Calculated properties

- CoRu2O4 (Fd-3m): r2SCAN+U unit cell volume 617.7 Å³, number of atoms in the cell 56
- YInTe2 (R-3m): r²SCAN cell volume V (hexagonal axes) 409.1 Å³, number of atoms in the cell 12
- Ni (Fm-3m): GGA-PBE unit-cell volume (4 atoms) 43.52 Å³
- ScAuPb (F-43m): LDA unit cell volume (Z = 4) 269.9 Å³, volume per atom 22.49 Å³
- Zr2VWCo2Si4 (C222): SevenNet-0 (machine-learned potential) unit cell volume 297.1 Å³, number of formula units Z 2, volume per atom 14.86 Å³
- Ag3SeO4F (P-43m): HSE06 unit cell volume 137.5 Å³, number of formula units Z 1
- TiN: r²SCAN volume of the conventional unit cell 75.84 Å³, number of formula units Z 4
- CaNb2Pt2 (Fmmm): GGA-PBEsol unit cell volume (20 atoms) 405.3 Å³
- LaHfO2N (I2_12_12_1): HSE06 unit cell volume 277.4 Å³, number of formula units Z 4, volume per atom 13.87 Å³
- Sr2CuGa3 (P-6m2): SevenNet-0 (machine-learned potential) conventional cell volume 152.6 Å³, number of atoms in the cell 6
- RhCuZn4 (C2/m): r2SCAN+SOC volume of the unit cell 158.5 Å³, number of formula units Z 2
- AlTi2N3 (I4/mmm): r²SCAN unit-cell volume (Z = 2) 109.6 Å³, volume per atom 9.130 Å³